Calculated properties

Formula	Space group	Theory	Maximum phonon frequency [cm-1]	Highest zone-centre LO frequency [cm-1]	Phonon band centre [cm-1]	Debye temperature from the mean phonon frequency [K]	Maximum phonon gap [cm-1]	Vibrational zero-point energy [meV atom⁻¹]
Ba2V2O7	P-1	DFT-r2SCAN	974	974	352	676	53	65.5